Computed values

Q: What does HSE06 + SOC give for In₀.₅₆₂₅Al₀.₃₁₂₅Ga₀.₁₂₅As/InₓAl₁₋ₓAs (x = 0.6875), pseudomorphic on In₀.₆₈₇₅Al₀.₃₁₂₅As(110)?
A: The conduction-band edge of In₀.₆₈₇₅Al₀.₃₁₂₅As above that of In₀.₅₆₂₅Al₀.₃₁₂₅Ga₀.₁₂₅As is 0.037 eV, the valence-band edge of In₀.₅₆₂₅Al₀.₃₁₂₅Ga₀.₁₂₅As above that of In₀.₆₈₇₅Al₀.₃₁₂₅As is 0.016 eV, the calculated band gap of In₀.₅₆₂₅Al₀.₃₁₂₅Ga₀.₁₂₅As is 0.926 eV and the calculated band gap of In₀.₆₈₇₅Al₀.₃₁₂₅As is 0.979 eV.

Q: What does HSE06 + SOC give for AlAs₁₋ₓSbₓ (x = 0.375)/In₀.₈₇₅Al₀.₁₂₅As₀.₇₅P₀.₂₅, pseudomorphic on InP(001)?
A: The conduction-band edge of In₀.₈₇₅Al₀.₁₂₅As₀.₇₅P₀.₂₅ above that of AlAs₀.₆₂₅Sb₀.₃₇₅ is -0.703 eV, the valence-band edge of AlAs₀.₆₂₅Sb₀.₃₇₅ above that of In₀.₈₇₅Al₀.₁₂₅As₀.₇₅P₀.₂₅ is 0.018 eV, the calculated band gap of AlAs₀.₆₂₅Sb₀.₃₇₅ is 1.523 eV and the calculated band gap of In₀.₈₇₅Al₀.₁₂₅As₀.₇₅P₀.₂₅ is 0.838 eV.

Task: estimate the HSE06 + SOC result for In₀.₆₂₅Al₀.₁₈₇₅Ga₀.₁₈₇₅As₀.₈₇₅P₀.₁₂₅/InP, pseudomorphic on InP(001).
Answer: conduction-band edge of InP above that of In₀.₆₂₅Al₀.₁₈₇₅Ga₀.₁₈₇₅As₀.₈₇₅P₀.₁₂₅ 0.106 eV, valence-band edge of In₀.₆₂₅Al₀.₁₈₇₅Ga₀.₁₈₇₅As₀.₈₇₅P₀.₁₂₅ above that of InP 0.310 eV, calculated band gap of In₀.₆₂₅Al₀.₁₈₇₅Ga₀.₁₈₇₅As₀.₈₇₅P₀.₁₂₅ 0.968 eV and calculated band gap of InP 1.38 eV

Q: What does HSE06 + SOC give for InₓGa₁₋ₓAs (x = 0.75)/Al₀.₆₂₅Ga₀.₃₇₅As₀.₅Sb₀.₅, pseudomorphic on In₀.₂₅Al₀.₇₅As(001)?
A: The conduction-band edge of Al₀.₆₂₅Ga₀.₃₇₅As₀.₅Sb₀.₅ above that of In₀.₇₅Ga₀.₂₅As is 0.997 eV, the valence-band edge of In₀.₇₅Ga₀.₂₅As above that of Al₀.₆₂₅Ga₀.₃₇₅As₀.₅Sb₀.₅ is -0.0798 eV, the calculated band gap of In₀.₇₅Ga₀.₂₅As is 0.468 eV and the calculated band gap of Al₀.₆₂₅Ga₀.₃₇₅As₀.₅Sb₀.₅ is 1.39 eV.

Task: estimate the HSE06 + SOC result for AlN/AlₓGa₁₋ₓN (x = 0.625), pseudomorphic on GaN(0001).
Answer: conduction-band edge of Al₀.₆₂₅Ga₀.₃₇₅N above that of AlN -0.618 eV, calculated band gap of AlN 5.080 eV and calculated band gap of Al₀.₆₂₅Ga₀.₃₇₅N 4.310 eV

Task: estimate the HSE06 + SOC result for MgSe₁₋ₓTeₓ (x = 0.0625)/ZnSe₁₋ₓTeₓ (x = 0.625), pseudomorphic on InP(001).
Answer: conduction-band edge of ZnSe₀.₃₇₅Te₀.₆₂₅ above that of MgSe₀.₉₃₇₅Te₀.₀₆₂₅ -0.060 eV, valence-band edge of MgSe₀.₉₃₇₅Te₀.₀₆₂₅ above that of ZnSe₀.₃₇₅Te₀.₆₂₅ -1.267 eV, calculated band gap of MgSe₀.₉₃₇₅Te₀.₀₆₂₅ 3.183 eV and calculated band gap of ZnSe₀.₃₇₅Te₀.₆₂₅ 1.857 eV

Task: estimate the HSE06 + SOC result for Al0.0625Ga0.9375As0.8125P0.1875/Al0.875Ga0.125As0.8125P0.1875 on GaAs(001).
Answer: conduction-band edge of Al₀.₈₇₅Ga₀.₁₂₅As₀.₈₁₂₅P₀.₁₈₇₅ above that of Al₀.₀₆₂₅Ga₀.₉₃₇₅As₀.₈₁₂₅P₀.₁₈₇₅ -0.063 eV, valence-band edge of Al₀.₀₆₂₅Ga₀.₉₃₇₅As₀.₈₁₂₅P₀.₁₈₇₅ above that of Al₀.₈₇₅Ga₀.₁₂₅As₀.₈₁₂₅P₀.₁₈₇₅ 0.487 eV, calculated band gap of Al₀.₀₆₂₅Ga₀.₉₃₇₅As₀.₈₁₂₅P₀.₁₈₇₅ 1.525 eV and calculated band gap of Al₀.₈₇₅Ga₀.₁₂₅As₀.₈₁₂₅P₀.₁₈₇₅ 1.949 eV

Q: What does HSE06 + SOC give for InSb/CdSe₁₋ₓTeₓ (x = 0.6875), pseudomorphic on InSb(110) (remark: this method failed a lab check: barrier for electrons)?
A: The conduction-band edge of CdSe₀.₃₁₂₅Te₀.₆₈₇₅ above that of InSb is 0.117 eV.

Q: What does HSE06 + SOC give for AlₓGa₁₋ₓP (x = 0.8125)/AlP, pseudomorphic on Al₀.₅Ga₀.₅P(001)?
A: The conduction-band edge of AlP above that of Al₀.₈₁₂₅Ga₀.₁₈₇₅P is -0.105 eV, the valence-band edge of Al₀.₈₁₂₅Ga₀.₁₈₇₅P above that of AlP is 0.100 eV, the calculated band gap of Al₀.₈₁₂₅Ga₀.₁₈₇₅P is 2.232 eV and the calculated band gap of AlP is 2.227 eV.

Q: What does HSE06 + SOC give for Ge/GaAs0.625P0.25Sb0.125 on MgS(110) (remark: this method failed a lab check: barrier for electrons)?
A: The conduction-band edge of GaAs₀.₆₂₅P₀.₂₅Sb₀.₁₂₅ above that of Ge is 0.129 eV.

Q: What does HSE06 + SOC give for AlSb/In₀.₆₈₇₅Al₀.₃₁₂₅As₀.₇₅Sb₀.₂₅, pseudomorphic on GaSb(001)?
A: The conduction-band edge of In₀.₆₈₇₅Al₀.₃₁₂₅As₀.₇₅Sb₀.₂₅ above that of AlSb is -0.941 eV, the valence-band edge of AlSb above that of In₀.₆₈₇₅Al₀.₃₁₂₅As₀.₇₅Sb₀.₂₅ is 0.090 eV, the calculated band gap of AlSb is 1.456 eV and the calculated band gap of In₀.₆₈₇₅Al₀.₃₁₂₅As₀.₇₅Sb₀.₂₅ is 0.605 eV.

Q: What does HSE06 + SOC give for AlAs₁₋ₓSbₓ (x = 0.75)/InAs₁₋ₓSbₓ (x = 0.1875), pseudomorphic on InAs(001)?
A: The conduction-band edge of InAs₀.₈₁₂₅Sb₀.₁₈₇₅ above that of AlAs₀.₂₅Sb₀.₇₅ is -1.166 eV, the valence-band edge of AlAs₀.₂₅Sb₀.₇₅ above that of InAs₀.₈₁₂₅Sb₀.₁₈₇₅ is -0.135 eV, the calculated band gap of AlAs₀.₂₅Sb₀.₇₅ is 1.412 eV and the calculated band gap of InAs₀.₈₁₂₅Sb₀.₁₈₇₅ is 0.112 eV.

Q: What does HSE06 + SOC give for GaAs0.9375P0.0625/In0.25Ga0.75As0.4375P0.5625 on GaAs(001)?
A: The conduction-band edge of In₀.₂₅Ga₀.₇₅As₀.₄₃₇₅P₀.₅₆₂₅ above that of GaAs₀.₉₃₇₅P₀.₀₆₂₅ is 0.046 eV, the valence-band edge of GaAs₀.₉₃₇₅P₀.₀₆₂₅ above that of In₀.₂₅Ga₀.₇₅As₀.₄₃₇₅P₀.₅₆₂₅ is 0.198 eV, the calculated band gap of GaAs₀.₉₃₇₅P₀.₀₆₂₅ is 1.354 eV and the calculated band gap of In₀.₂₅Ga₀.₇₅As₀.₄₃₇₅P₀.₅₆₂₅ is 1.598 eV.

Task: estimate the HSE06 + SOC result for Ge/Si on Si0.71875Ge0.28125(001).
Answer: conduction-band edge of Si above that of Ge -0.568 eV, valence-band edge of Ge above that of Si 0.907 eV, calculated band gap of Ge 0.600 eV and calculated band gap of Si 0.940 eV
Measurements on the interface of Ge with Si (amorphous) find a conduction band offset of 0.5 eV (Si's edge is the higher, film, a-Si/a-Ge, from optical gaps and measured zero valence offset). Measurements on the interface of Si with Ge find a valence band offset of 0.81 eV (Ge's edge is the higher, (001) face, pseudomorphic, Ge strained to cubic Si, in situ XPS).

Task: estimate the HSE06 + SOC result for InₓGa₁₋ₓAs (x = 0.5625)/InₓGa₁₋ₓAs (x = 0.875), pseudomorphic on InP(001).
Answer: conduction-band edge of In₀.₈₇₅Ga₀.₁₂₅As above that of In₀.₅₆₂₅Ga₀.₄₃₇₅As -0.135 eV, valence-band edge of In₀.₅₆₂₅Ga₀.₄₃₇₅As above that of In₀.₈₇₅Ga₀.₁₂₅As -0.0962 eV, calculated band gap of In₀.₅₆₂₅Ga₀.₄₃₇₅As 0.601 eV and calculated band gap of In₀.₈₇₅Ga₀.₁₂₅As 0.369 eV

Q: What does a dielectric-dependent hybrid + SOC give for SrₓPb₁₋ₓTiO₃ (x = 0.5)/PbSnO₃, pseudomorphic on KTaO₃(001) (remark: this method failed a lab check: barrier for electrons)?
A: The conduction-band edge of PbSnO₃ above that of Sr₀.₅Pb₀.₅TiO₃ is 0.098 eV.

Q: What does HSE06 + SOC give for Ge/In0.25Al0.75P on Ge(110) (remark: this method failed a lab check: barrier for electrons)?
A: The conduction-band edge of In₀.₂₅Al₀.₇₅P above that of Ge is -0.047 eV.

Q: What does HSE06 + SOC give for Si₁₋ₓSnₓ (x = 0.125)/Si, pseudomorphic on Si(110)?
A: The conduction-band edge of Si above that of Si₀.₈₇₅Sn₀.₁₂₅ is 0.227 eV, the valence-band edge of Si₀.₈₇₅Sn₀.₁₂₅ above that of Si is 0.526 eV, the calculated band gap of Si₀.₈₇₅Sn₀.₁₂₅ is 0.370 eV and the calculated band gap of Si is 1.123 eV.

Q: What does HSE06 + SOC give for In₀.₄₃₇₅Al₀.₁₈₇₅Ga₀.₃₇₅As₀.₅Sb₀.₅/AlAs₁₋ₓSbₓ (x = 0.75), pseudomorphic on InAs(001)?
A: The conduction-band edge of AlAs₀.₂₅Sb₀.₇₅ above that of In₀.₄₃₇₅Al₀.₁₈₇₅Ga₀.₃₇₅As₀.₅Sb₀.₅ is 0.623 eV, the valence-band edge of In₀.₄₃₇₅Al₀.₁₈₇₅Ga₀.₃₇₅As₀.₅Sb₀.₅ above that of AlAs₀.₂₅Sb₀.₇₅ is 0.209 eV, the calculated band gap of In₀.₄₃₇₅Al₀.₁₈₇₅Ga₀.₃₇₅As₀.₅Sb₀.₅ is 0.581 eV and the calculated band gap of AlAs₀.₂₅Sb₀.₇₅ is 1.412 eV.

Q: What does HSE06 + SOC give for Cd₀.₂₅Mg₀.₇₅S₀.₁₈₇₅Se₀.₈₁₂₅/HgₓMg₁₋ₓSe (x = 0.25), pseudomorphic on Hg₀.₂₅Mg₀.₇₅Se(001)?
A: The conduction-band edge of Hg₀.₂₅Mg₀.₇₅Se above that of Cd₀.₂₅Mg₀.₇₅S₀.₁₈₇₅Se₀.₈₁₂₅ is -0.455 eV and the calculated band gap of Hg₀.₂₅Mg₀.₇₅Se is 2.11 eV.

Task: estimate the HSE06 + SOC result for Si0.4375Ge0.5625/Ge on Ge(110).
Answer: conduction-band edge of Ge above that of Si₀.₄₃₇₅Ge₀.₅₆₂₅ 0.104 eV, valence-band edge of Si₀.₄₃₇₅Ge₀.₅₆₂₅ above that of Ge -0.282 eV, calculated band gap of Si₀.₄₃₇₅Ge₀.₅₆₂₅ 0.894 eV and calculated band gap of Ge 0.716 eV

Q: What does HSE06 + SOC give for ZnS0.5625Te0.4375/Zn0.875Cd0.125S0.625Te0.375 on GaAs(001)?
A: The conduction-band edge of Zn₀.₈₇₅Cd₀.₁₂₅S₀.₆₂₅Te₀.₃₇₅ above that of ZnS₀.₅₆₂₅Te₀.₄₃₇₅ is -0.337 eV, the valence-band edge of ZnS₀.₅₆₂₅Te₀.₄₃₇₅ above that of Zn₀.₈₇₅Cd₀.₁₂₅S₀.₆₂₅Te₀.₃₇₅ is 0.007 eV, the calculated band gap of ZnS₀.₅₆₂₅Te₀.₄₃₇₅ is 2.200 eV and the calculated band gap of Zn₀.₈₇₅Cd₀.₁₂₅S₀.₆₂₅Te₀.₃₇₅ is 1.869 eV.

Task: estimate the HSE06 + SOC result for ZnSe₁₋ₓTeₓ (x = 0.125)/MgS₁₋ₓSeₓ (x = 0.5), pseudomorphic on ZnSe(001).
Answer: conduction-band edge of MgS₀.₅Se₀.₅ above that of ZnSe₀.₈₇₅Te₀.₁₂₅ 0.437 eV, valence-band edge of ZnSe₀.₈₇₅Te₀.₁₂₅ above that of MgS₀.₅Se₀.₅ 1.293 eV, calculated band gap of ZnSe₀.₈₇₅Te₀.₁₂₅ 2.071 eV and calculated band gap of MgS₀.₅Se₀.₅ 3.801 eV

Task: estimate the HSE06 + SOC result for InₓGa₁₋ₓAs (x = 0.5625)/AlAs₁₋ₓSbₓ (x = 0.4375), pseudomorphic on InP(001).
Answer: conduction-band edge of AlAs₀.₅₆₂₅Sb₀.₄₃₇₅ above that of In₀.₅₆₂₅Ga₀.₄₃₇₅As 0.845 eV, valence-band edge of In₀.₅₆₂₅Ga₀.₄₃₇₅As above that of AlAs₀.₅₆₂₅Sb₀.₄₃₇₅ 0.106 eV, calculated band gap of In₀.₅₆₂₅Ga₀.₄₃₇₅As 0.601 eV and calculated band gap of AlAs₀.₅₆₂₅Sb₀.₄₃₇₅ 1.55 eV